First-principles data

We ran DFT (r2SCAN) on ZrNF (space group P21/c) (at 600 K) and found that its median mean free path Λ of thermal energy carriers is 2.7 nm, its median group speed of heat-conducting phonon modes is 3.7 km/s and its median relaxation time of heat-carrying phonons is 1.0 ps.

We ran r2SCAN+rVV10 on ordered Cd0.8Zn0.2Te (space group R3m) (T/K = 300) and found that its median mean free path Λ of thermal energy carriers is 110 nm, its median group speed of heat-conducting phonon modes is 1.6 km/s and its median relaxation time of heat-carrying phonons is 55 ps.

When CsCl-type CoSi (space group Pm-3m) (at 300 K) is calculated with DFT (r2SCAN) (remark: These force constants put the top of the spectrum at 397 cm⁻¹, where frozen waves give 421, so the fit is doubtful), the median mean free path Λ of thermal energy carriers is 9.6 nm, the median group speed of heat-conducting phonon modes is 3.1 km/s and the median relaxation time of heat-carrying phonons is 2.6 ps.

We ran r2SCAN+U on Sr2FeScO5 (space group Cmc21) (T/K = 600) and found that its median mean free path Λ of thermal energy carriers is 8.8 nm, its median group speed of heat-conducting phonon modes is 2.9 km/s and its median relaxation time of heat-carrying phonons is 2.9 ps.

We ran DFT (r2SCAN) on K2Mg2Si2O7 (space group P-31m) (T/K = 300) and found that its median mean free path Λ of thermal energy carriers is 21 nm, its median group speed of heat-conducting phonon modes is 4.2 km/s and its median relaxation time of heat-carrying phonons is 4.9 ps.

We ran DFT (r2SCAN) on CrOSe (space group C2/m) (T/K = 300) and found that its median mean free path Λ of thermal energy carriers is 100 nm, its median group speed of heat-conducting phonon modes is 3.0 km/s and its median relaxation time of heat-carrying phonons is 35 ps.

We ran DFT (r2SCAN) on AlCrSe3 (space group Pnma) (at 300 K) and found that its median mean free path Λ of thermal energy carriers is 100 nm, its median group speed of heat-conducting phonon modes is 2.1 km/s and its median relaxation time of heat-carrying phonons is 47 ps.

We ran r2SCAN+U on Ag2CuMnO4 (space group P2/m) (T/K = 300) and found that its median mean free path Λ of thermal energy carriers is 20 nm, its median group speed of heat-conducting phonon modes is 2.9 km/s and its median relaxation time of heat-carrying phonons is 7.4 ps.

When BaSi7N10 (space group Pc) (T/K = 600) is calculated with DFT (r2SCAN), the median mean free path Λ of thermal energy carriers is 4.3 nm, the median group speed of heat-conducting phonon modes is 2.5 km/s and the median relaxation time of heat-carrying phonons is 1.8 ps.

We ran DFT (r2SCAN) on Li3GdP2 (space group P-3m1) (T/K = 600) and found that its median mean free path Λ of thermal energy carriers is 17 nm, its median group speed of heat-conducting phonon modes is 3.0 km/s and its median relaxation time of heat-carrying phonons is 5.1 ps.

We ran DFT (r2SCAN) on CuRhGeS4 (space group Imma) (T/K = 300) and found that its median mean free path Λ of thermal energy carriers is 140 nm, its median group speed of heat-conducting phonon modes is 3.2 km/s and its median relaxation time of heat-carrying phonons is 38 ps.

When pyrochlore Sm2Sn2O7 (T/K = 300) is calculated with DFT (r2SCAN), the median mean free path Λ of thermal energy carriers is 87 nm, the median group speed of heat-conducting phonon modes is 3.4 km/s and the median relaxation time of heat-carrying phonons is 20 ps.

When MnPtSbO6 (space group C2/c) (T/K = 600) is calculated with r2SCAN+U, the median mean free path Λ of thermal energy carriers is 18 nm, the median group speed of heat-conducting phonon modes is 2.8 km/s and the median relaxation time of heat-carrying phonons is 6.2 ps.

We ran DFT (r2SCAN) on MgAuF5 (space group P-1) (at 300 K) and found that its median mean free path Λ of thermal energy carriers is 12 nm, its median group speed of heat-conducting phonon modes is 2.3 km/s and its median relaxation time of heat-carrying phonons is 5.8 ps.

We ran DFT (r2SCAN) on YWN3 (space group R3c) (T/K = 300) and found that its median mean free path Λ of thermal energy carriers is 38 nm, its median group speed of heat-conducting phonon modes is 3.3 km/s and its median relaxation time of heat-carrying phonons is 9.8 ps.

When In2SnSiP4 (space group Fmm2) (T/K = 300) is calculated with DFT (r2SCAN), the median mean free path Λ of thermal energy carriers is 130 nm, the median group speed of heat-conducting phonon modes is 2.4 km/s and the median relaxation time of heat-carrying phonons is 56 ps.

When Cu3TaTe2S2 (space group Cmm2) (T/K = 300) is calculated with DFT (r2SCAN), the median mean free path Λ of thermal energy carriers is 67 nm, the median group speed of heat-conducting phonon modes is 1.8 km/s and the median relaxation time of heat-carrying phonons is 37 ps.

When RhSn (space group P213) (at 600 K) is calculated with DFT (r2SCAN), the median mean free path Λ of thermal energy carriers is 5.7 nm, the median group speed of heat-conducting phonon modes is 2.1 km/s and the median relaxation time of heat-carrying phonons is 2.5 ps.

When NaNdS2 (space group R-3m) (T/K = 600) is calculated with DFT (r2SCAN), the median mean free path Λ of thermal energy carriers is 8.8 nm, the median group speed of heat-conducting phonon modes is 2.4 km/s and the median relaxation time of heat-carrying phonons is 3.2 ps.

We ran DFT (r2SCAN) on Na3WO4Cl (space group P4/nmm) (T/K = 300) and found that its median mean free path Λ of thermal energy carriers is 5.0 nm and its median relaxation time of heat-carrying phonons is 2.6 ps.

When ScGeMoO6 (space group P42nm) (T/K = 300) is calculated with r2SCAN+U, the median mean free path Λ of thermal energy carriers is 43 nm, the median group speed of heat-conducting phonon modes is 4.1 km/s and the median relaxation time of heat-carrying phonons is 7.5 ps.

We ran r2SCAN+U on Zn4MnO5 (space group P3m1) (at 300 K) and found that its median mean free path Λ of thermal energy carriers is 60 nm, its median group speed of heat-conducting phonon modes is 2.5 km/s and its median relaxation time of heat-carrying phonons is 25 ps.

When weberite-type Ag2NiCrF7 (T/K = 300) is calculated with r2SCAN+U, the median mean free path Λ of thermal energy carriers is 1.0 nm, the median group speed of heat-conducting phonon modes is 1.7 km/s and the median relaxation time of heat-carrying phonons is 0.71 ps.

We ran r2SCAN+U on MnAl2TeO8 (space group Cmmm) (T/K = 300) and found that its median mean free path Λ of thermal energy carriers is 85 nm, its median group speed of heat-conducting phonon modes is 4.7 km/s and its median relaxation time of heat-carrying phonons is 16 ps.